According to DFT (PBEsol), Hf2ZnN (space group P63/mmc) has a volume per atom of 15 Å3/atom.